Calculated properties

YTi2Rh4Al (space group R-3m) was studied in r2SCAN meta-GGA, where its field gradient Vzz (Y) equals 0.27 ×10²¹ V/m², its field gradient's asymmetry (Y) equals 0.00, its field gradient Vzz (Ti) equals 2.99 ×10²¹ V/m², its field gradient's asymmetry (Ti) equals 0.00, its quadrupole coupling size (Ti) equals 17.8 MHz and its highest NQR line (Ti) equals 3.82 MHz.
orthorhombic C8H6IN3 (space group Pna21) was studied in r²SCAN+rVV10, where its field gradient Vzz (I) equals 121 ×10²¹ V/m², its field gradient's asymmetry (I) equals 0.05, its quadrupole coupling size (I) equals 2013 MHz and its highest NQR line (I) equals 603 MHz.
Er2Ni2Ga (space group Immm) was studied in r2SCAN meta-GGA, where its field gradient Vzz (Ni) equals 5.65 ×10²¹ V/m², its field gradient's asymmetry (Ni) equals 0.09, its quadrupole coupling size (Ni) equals 22.2 MHz, its highest NQR line (Ni) equals 11.1 MHz, its field gradient Vzz (Ga) equals 5.60 ×10²¹ V/m² and its field gradient's asymmetry (Ga) equals 0.75.
TaN (space group P-62m) was studied in r2SCAN meta-GGA, where its field gradient Vzz (N) equals -1.39 ×10²¹ V/m², its field gradient's asymmetry (N) equals 0.35, its quadrupole coupling size (N) equals 0.688 MHz and its highest NQR line (N) equals 0.576 MHz.